First-principles data

Calculations on C₂₄H₂₆CuO₄ [P-1] with r2SCAN+rVV10 yield a saturation magnetic polarisation J_s of 0.024 T.
With r2SCAN+rVV10, we obtain for amorphous As31Te50Se19 (remark: a learned potential made the glass) a phonon heat capacity C_v(100 K) in the harmonic approximation of 0.190 J/g·K, a phonon heat capacity C_v(150 K) in the harmonic approximation of 0.216 J/g·K, a phonon heat capacity C_v(200 K) in the harmonic approximation of 0.227 J/g·K, a phonon heat capacity C_v(250 K) in the harmonic approximation of 0.233 J/g·K, a phonon heat capacity C_v(300 K) in the harmonic approximation of 0.236 J/g·K and a phonon heat capacity C_v(400 K) in the harmonic approximation of 0.240 J/g·K.
With r2SCAN with HSE06 band edges, we obtain for a substitutional cerium impurity at the calcium site (Ce_{Ca}) in Al1 Ca1 F1 O4 Si1 [C2/c] a ZPL (e⁻ capture at q = +2) of 5.34 eV, a relaxation energy E_rel (electron capture, initial charge +2) of 1.05 eV, a ⟨ħω⟩ (e⁻ capture, initial q = +2) of 82 meV, a S (Huang–Rhys, lower bound) for e⁻ capture at q = +2 of 12.8, a classical ΔE_b for nonradiative electron capture at charge +2 of 4.37 eV and a luminescence band maximum for radiative capture of an electron by the defect with charge +2 of 4.29 eV.
With r2SCAN meta-GGA, we obtain for Al1 Cu1 Mg2 Se4 [I-42m] a mean onsite force constant of the copper atoms of 47 N/m, a mean onsite force constant of the magnesium atoms of 102 N/m, a mean onsite force constant of the aluminum atoms of 168 N/m and a mean onsite force constant of the selenium atoms of 130 N/m.